Calculated properties

Ti<sub>3</sub>TaNb<sub>2</sub>W<sub>3</sub>Al<sub>3</sub> (space group Imm2, #44), (001)-plane biaxial strain: +1% | PET-OMat-S+D3(BJ) (machine-learned potential) | average volume per atom 16.1 Å^3/atom
Y6MnGe2S14 (space group P3) | DFT-r2SCAN | average volume per atom 21.2 Å^3/atom
BaVF<sub>6</sub> (space group R-3m, #166) | revPBE0 | average volume per atom 14.9 Å^3/atom
Dy<sub>2</sub>S<sub>2</sub>IBr (space group Pmm2, #25) | r2SCAN+rVV10 | average volume per atom 31.3 Å^3/atom
Ca2MgNAs (space group P4/mmm) | DFT-HSE06 | average volume per atom 19.2 Å^3/atom
tetragonal Fr2S4U (space group I4/mmm) | r2SCAN+rVV10 | average volume per atom 33.9 Å^3/atom
CoCu2Ag2 (space group P3m1), at 16 GPa | HISS | average volume per atom 14.2 Å^3/atom
CrTiV<sub>2</sub>O<sub>6</sub> (space group R3, #146) | r2SCAN+U | average volume per atom 10.2 Å^3/atom
Ti<sub>8</sub>Fe<sub>2</sub>ZnCd (space group I4/mmm, #139), uniaxially strained by +0.75% along [001] | r2SCAN+rVV10 | average volume per atom 15.5 Å^3/atom
Si<sub>5</sub>Ge<sub>3</sub>C<sub>2</sub> (space group Cm, #8) | DFT-PBEsol | average volume per atom 16.5 Å^3/atom
CuMnSnSe<sub>4</sub> (space group Imma, #74) | DFT-r2SCAN | average volume per atom 22.5 Å^3/atom
In<sub>4</sub>Pb (space group C2/m, #12) | DFT (LDA) | average volume per atom 25.7 Å^3/atom